{"formula": "orthorhombic KBa7Ni9Ru3Zn4GeAs15", "sg": "No. 25", "xc": "r2SCAN meta-GGA", "total magnetic moment per formula unit [μB]": 0.65}
{"formula": "cubic DyCu4Ag", "sg": "No. 216", "xc": "r2SCAN meta-GGA", "remark": "4f moments left out", "total magnetic moment per formula unit [μB]": 0.00}